First-principles data

Calculations on MoB2S4 (P-3m1) with r²SCAN+rVV10 yield a unit cell volume of 218.4 Å³ and a number of formula units Z of 2.

Calculations on TaReSe3Te (P3m1) with DFT-LDA yield a unit cell volume of 122.9 Å³ and a number of formula units Z of 1.

Calculations on AlB3N3P (P3m1) with PBE+D3(BJ) yield a unit cell volume (8 atoms) of 85.01 Å³.

Calculations on CrLiNaO4 (Cmcm) with PET-OMat-S (machine-learned potential) yield a unit cell volume of 364.4 Å³, a number of atoms in the cell of 28 and a volume per atom of 13.01 Å³.

Calculations on BaCo2In6Ga3 (P6/mmm) with DFT (PBEsol) yield a unit cell volume of 246.6 Å³ and a number of formula units Z of 1.

With PET-OMAD-S (machine-learned potential), we obtain for In3PAs2 (Imm2) a unit cell volume of 327.0 Å³, a number of formula units Z of 2 and a volume per atom of 27.25 Å³.

With MACE-MPA-0 (machine-learned potential), we obtain for PbSi5Ge6 (P3m1) a unit cell volume (12 atoms) of 279.2 Å³.

Calculations on VNbMoP3 (R3) with HSE06 hybrid DFT yield a unit cell volume (hexagonal axes, Z = 3) of 256.5 Å³.